Computed values

Task: estimate the PBEsol result for L21 Rh2CuSn.
Answer: near-Fermi-level density of states (DOS, window half-width ≈ 0.2 eV) 0.399 states/eV per atom, average vF 5.160 10⁵ m/s, Hill shear modulus 72.31 GPa, E_Hill 194.1 GPa, elastic constant C11 254.4 GPa and elastic constant C12 180.0 GPa

Task: estimate the vdW-DF3-opt1 result for HfWTi2C4 [R3m, No. 160].
Answer: near-Fermi-level density of states (DOS, window half-width ≈ 0.2 eV) 0.262 states/eV per atom

Q: What does r2SCAN give for the (101) facet of BaSr4Ca [P4/mmm, No. 123] (13.3 Å film)?
A: The near-Fermi-level density of states (DOS, window half-width ≈ 0.2 eV) is 1.464 states/eV per atom.

Q: What does PBEsol give for Fe5Si [P-62m, No. 189] (+1% biaxial strain in the (0001) plane)?
A: The near-Fermi-level density of states (DOS, window half-width ≈ 0.2 eV) is 1.151 states/eV per atom, the spin polarization P close to the Fermi level is 13.91 %, the maximum site-projected spin moment is 0.979 μB, the magnetocrystalline anisotropy energy (positive for an easy axis) is -0.005 meV atom⁻¹, the volumetric magnetocrystalline anisotropy Kmc (positive for easy axis, negative for easy plane) is -0.085 MJ/m³ and the mL (most magnetic element) is 0.025 μB.

Q: What does HISS give for HfTi2Ga4 [Immm, No. 71] (at 4 GPa)?
A: The near-Fermi-level density of states (DOS, window half-width ≈ 0.2 eV) is 0.314 states/eV per atom.

Q: What does PBEsol give for ScMn2Ga4 [I4/mmm, No. 139]?
A: The near-Fermi-level density of states (DOS, window half-width ≈ 0.2 eV) is 0.528 states/eV per atom, the spin polarization P close to the Fermi level is 14.77 %, the Hill shear modulus is 67.36 GPa, the E_Hill is 169.8 GPa, the elastic constant C11 is 209.6 GPa and the elastic constant C12 is 99.66 GPa.

Q: What does LDA give for BiTeO [I4/mmm, No. 139] (on the lattice of BiSeO)?
A: The near-Fermi-level density of states (DOS, window half-width ≈ 0.2 eV) is 0.121 states/eV per atom.

Q: What does r2SCAN give for MgLaCu2 [Fm-3m, No. 225]?
A: The near-Fermi-level density of states (DOS, window half-width ≈ 0.2 eV) is 0.820 states/eV per atom and the average vF is 4.154 10⁵ m/s.

Task: estimate the HSE06 result for LaGaAl [P6_3/mmc, No. 194].
Answer: near-Fermi-level density of states (DOS, window half-width ≈ 0.2 eV) 0.436 states/eV per atom, Hill shear modulus 56.94 GPa, E_Hill 133.7 GPa, elastic constant C11 164.4 GPa, elastic constant C12 36.31 GPa and elastic constant C13 32.26 GPa

Task: estimate the BEEF-vdW result for CoPt6In [P4/mmm, No. 123] (remark: not the ground state).
Answer: near-Fermi-level density of states (DOS, window half-width ≈ 0.2 eV) 1.091 states/eV per atom, spin polarization P close to the Fermi level -17.92 %, maximum site-projected spin moment 2.143 μB, magnetocrystalline anisotropy energy (positive for an easy axis) 0.285 meV atom⁻¹, volumetric magnetocrystalline anisotropy Kmc (positive for easy axis, negative for easy plane) 2.862 MJ/m³ and mL (most magnetic element) 0.028 μB

Q: What does r2SCAN give for BaMnNiP2 [I-4m2, No. 119] (+1.5% shear strain between [001] and [100])?
A: The near-Fermi-level density of states (DOS, window half-width ≈ 0.2 eV) is 0.405 states/eV per atom, the energy relative to the unstrained structure is 0.679 meV atom⁻¹ and the shear stress component is 0.794 GPa.

Task: estimate the r2SCAN result for MnCo2InN [P4/mmm, No. 123].
Answer: near-Fermi-level density of states (DOS, window half-width ≈ 0.2 eV) 0.455 states/eV per atom, spin polarization P close to the Fermi level -54.30 % and maximum site-projected spin moment 3.331 μB

Q: What does r²SCAN-L give for CaTl2Bi2 [P6_3/mmc, No. 194]?
A: The near-Fermi-level density of states (DOS, window half-width ≈ 0.2 eV) is 0.260 states/eV per atom.

Q: What does PBEsol+SOC give for V5Cr [P4/mmm] (on the lattice of Ta5Cr) (remark: doubtful)?
A: The near-Fermi-level density of states (DOS, window half-width ≈ 0.2 eV) is 1.872 states/eV per atom, the maximum site-projected spin moment is 2.757 μB and the max. abs. orbital moment on a single atom is 0.026 μB.

Q: What does HSE12 give for HfZr2MoC4 [C2/m, No. 12]?
A: The near-Fermi-level density of states (DOS, window half-width ≈ 0.2 eV) is 0.261 states/eV per atom.

Q: What does TPSS give for Ca2RuZn3 [R-3m, No. 166]?
A: The near-Fermi-level density of states (DOS, window half-width ≈ 0.2 eV) is 0.526 states/eV per atom.